First-principles data

| Formula | Space group | Method | Unit cell volume [Å³] | Number of atoms in the cell |
|---|---|---|---|---|
| F₂Fr₃H | P-3m1 | r2SCAN meta-GGA | 184.3 | 6 |